HSE06 gives Cu2NiSc3 in Cmmm a unit cell volume (Z = 2) of 201.7 Å³ and a volume per atom of 16.81 Å³.
RPBE predicts that LaSc3B in Pm-3m has a unit cell volume of 119.5 Å³, a number of formula units Z of 1 and a volume per atom of 23.90 Å³.
r2SCAN gives Sc8AsSe4S3 in R-3m a unit cell volume (hexagonal axes, 48 atoms) of 931.2 Å³ and a volume per atom of 19.40 Å³.
PET-OMAD-S (machine-learned potential) gives Sn4HgSeTe4 in I4mm a unit cell volume (Z = 2) of 587.2 Å³ and a volume per atom of 29.36 Å³.